First-principles data

Within r2SCAN, Sc6WO12 in R-3 is found to have a position of the strongest infrared absorption band of 464 cm-1, an intensity of the strongest infrared line of 5488 km/mol, a sum of IR intensities of 24850 km/mol and a highest polar LO phonon frequency of 771 cm-1.
Within HSE06, C7H8N2S in P2_1/c is found to have a theoretical VBM–CBM gap of 3.74 eV.
Cs3Bi2I3Cl6 in P-3m1 was studied in r2SCAN+rVV10, where its formation enthalpy equals -1.50 eV/atom.
Within r2SCAN, the inner-shell 2p electrons of Si atoms in wurtz-stannite Cu2MgSiS4 (reference: silicon, in space group 227) is found to have a binding energy below the valence band edge of 101.16 eV, a binding energy shift ΔE_B of 2.37 eV, an initial-state shift of 1.91 eV and a final-state contribution to the core-level shift of 0.46 eV.
Ca2BiSb in R3m was studied in r2SCAN+rVV10, where its ε″ (interband, 3 eV) equals 9.3 and its ε″ (interband, 5 eV) equals 7.0.
Within derived from AMSET without the carriers' screening of phonons (r2SCAN's bands fitted to HSE06's, with spin-orbit coupling), and from the phonons' Boltzmann equation (r2SCAN+U), AgCu3O2 in R-3m (temperature: 300) is found to have a ZT_max (n-type, T = 900 K, κ_ph scaled from 300 K) of 0.97.
C12H16Cs2N12O16Zn in C2/m was studied in r2SCAN+rVV10, where its nearest-neighbour bond length d(O–H) equals 0.98 Å, its nearest-neighbour bond length d(N–H) equals 1.03 Å, its nearest-neighbour bond length d(C–O) equals 1.22 Å, its nearest-neighbour bond length d(C–N) equals 1.35 Å, its nearest-neighbour bond length d(Zn–O) equals 2.10 Å and its nearest-neighbour bond length d(Cs–O) equals 3.01 Å.
BiAuSc2O6 in Ibca was studied in r2SCAN+rVV10, where its total magnetic moment per atom equals 0.00 μ_B/atom.
Ni3Zn3Ga2 in Pmmm was studied in PBEsol, where its elastic Debye temperature θ_D equals 327.6 K.
Within r2SCAN+rVV10, Cs2(OH)Cl in P2_1/m is found to have a formation enthalpy of -1.79 eV/atom.
Within r2SCAN, Sc3Pt4In in Pmma is found to have a volume per atom of 17.7 A^3/atom.
Within r2SCAN, ZrNb3C2P2 in P3m1 is found to have a formation enthalpy of -1.02 eV/atom.